First-principles data

Fe4DyBaO7 [P1, #1], copper at an interstitial site (Cu_i) | r²SCAN+U (remark: with the framework broken) | binding energy E_b of one inserted Cu atom -2.09 eV
Ga2InY5 [I4/mcm, #140] | DFT (r2SCAN) | DOS(E_F) 0.59 per eV per atom
KNa4Ca4As4O16F [P1, #1] | r²SCAN, at 300 K with vibrations | phonon-corrected volume V at room temperature from the r2SCAN meta-GGA 13.69 Å³/atom
K2CeO3 [C2/m] | hybrid DFT (HSE06) | theoretical band gap 4.2 eV
InAuMgCa [C2/m, #12] | DFT (r2SCAN) | electric field gradient V_zz at Ca 2.49 ×10²¹ V/m² | asymmetry parameter η of the Ca EFG tensor 0.57 | Ca NQCC (absolute value) 2.45 MHz | highest NQR transition frequency for Ca 0.508 MHz | electric field gradient V_zz at Mg 1.28 ×10²¹ V/m² | asymmetry parameter η of the Mg EFG tensor 0.54
ZrSe2 [I4/m, #87] | r²SCAN+rVV10 (remark: elastically unstable) | single-crystal elastic constant C11 37.5 GPa | single-crystal elastic constant C12 44.3 GPa | single-crystal elastic constant C13 22.7 GPa | single-crystal elastic constant C33 99.1 GPa | single-crystal elastic constant C44 24.6 GPa | single-crystal elastic constant C66 5.7 GPa
HfAg3Br7 [Cm, #8] | SCAN+rVV10 (remark: doubtful) | average electron effective mass 1.40 m₀
Ga5ZnMg6 [Cmmm, #65] | DFT (r2SCAN) | average Mg Bader charge 1.52 e | average Zn Bader charge -1.28 e | average Ga Bader charge -1.56 e
Ti4AsN3 [P6_3/mmc, #194] | DFT (r2SCAN) | 3d orbital population per Ti atom (occupied states) 2.6 | centre of gravity of the occupied Ti 3d states with respect to the Fermi energy -3.40 eV | 4s orbital population per As atom (occupied states) 1.6 | centre of gravity of the occupied As 4s states with respect to the Fermi energy -11.86 eV | 4p orbital population per As atom (occupied states) 3.6 | centre of gravity of the occupied As 4p states with respect to the Fermi energy -3.92 eV
ordered InAs0.5P0.5 [P-4m2, #115] | r²SCAN + SOC (remark: The undoped crystal's own electrons and holes change the coefficient by 10 μV/K or more up to 10¹⁸ per cm³ at 600 K and up to 10¹⁹ at 900 K, and the second set's often at heavier doping and lower temperature too. Those values hang on the gap, and on giving electrons and holes the same relaxation time. r2SCAN usually makes a gap too narrow. HSE06 gives these bands a gap of 0.81 eV) | intrinsic charge-carrier density (n_i, 300 K) 7e+13 cm^-3 | intrinsic charge-carrier density (n_i, 600 K) 4e+16 cm^-3 | intrinsic charge-carrier density (n_i, 900 K) 4.6e+17 cm^-3
YZrSb [I4/mmm] | DFT (r2SCAN) | density of states within about 0.4 eV of the Fermi energy 0.893 states/eV per atom
Ba2SiTe2S2 [P2_1/m, #11] | r²SCAN+rVV10 shifted to the HSE06 gap | index of refraction along b at a wavelength of 589 nm 2.46 | n (λ = 589 nm, E nearly ⊥ bc) 2.51 | index of refraction at 589 nm for light polarized 3° from the c-axis 2.69